Q: What does r2SCAN+rVV10 give for Rb2Y2Te3Se (space group No. 156)?
A: The convex hull distance ΔE_hull is 14 meV/atom, the E_coh per atom is 4.31 eV per atom, the ρ is 4.81 g/cm³ and the E_form (SOC) is -1.735 eV per atom.

Task: estimate the r²SCAN result for K2PtO2 (space group No. 71).
Answer: convex hull distance ΔE_hull 0.0 meV/atom, E_coh per atom 3.82 eV per atom, ρ 6.18 g/cm³ and E_form (SOC) -1.206 eV per atom

Task: estimate the r2SCAN+rVV10 result for C11H11N3O3 (space group No. 4).
Answer: convex hull distance ΔE_hull 308 meV/atom, E_coh per atom 4.91 eV per atom and ρ 1.54 g/cm³

Q: What does r²SCAN give for BaBAsO5 (space group P3121)?
A: The convex hull distance ΔE_hull is 0.0 meV/atom, the E_coh per atom is 5.56 eV per atom and the ρ is 4.57 g/cm³.